At the HSE06 level, the oxygen self-interstitial in GeAs2O4 (#14) (remark: further charges may be stable) shows a transition level (0/2-) above Ev of 2.07 eV and a transition level (0/2-) below Ec of 1.91 eV.
According to r2SCAN+rVV10, the 237Np Mössbauer resonance in rubidium sodium neptunium sulfide (Rb2NaNp3S8) (#7) has a ⟨δ⟩ relative to NpAl2 of -8 mm/s.
According to r2SCAN+rVV10, a Ca(001)/W2C(111) stack has a work of interfacial separation per unit area of 2.37 J/m^2, a work of adhesion Wad (at most 2γ_metal) of 1.10 J/m^2, a Young contact angle θY of 0 ° and an interfacial separation of 1.65 angstrom.
According to r2SCAN+rVV10, C22H26Cd2N8O18 (#2) has an elastic tensor component C45 of 2.5 GPa, an elastic tensor component C46 of -4.4 GPa and an elastic tensor component C56 of -0.9 GPa.
According to HSE06, phosphorus incorporated on the silicon sublattice in zircon-type hafnium silicate has a metastable donor level (+/0) above Ev of 6.67 eV, a metastable donor level (+/0) below Ec of 0.57 eV, a metastable acceptor level (0/-) above Ev of 4.78 eV, a metastable acceptor level (0/-) below Ec of 2.46 eV, a metastable double acceptor level (-/2-) above Ev of 7.18 eV and a metastable double acceptor level (-/2-) below Ec of 0.06 eV.
At the r2SCAN level, intermetallic Ti4NbRu5 (#123) shows a NN Ti–Ru separation of 2.65 angstrom and a NN Nb–Ru separation of 2.72 angstrom.
At the r2SCAN level, the TiPt8/β-Ga2O3(100) interface shows an interfacial energy of 1.26 J/m^2.
At the r2SCAN level, Y2PtSi (Amm2) shows a ρλ product along the least favorable axis of 62.2 ×10⁻¹⁶ Ω m².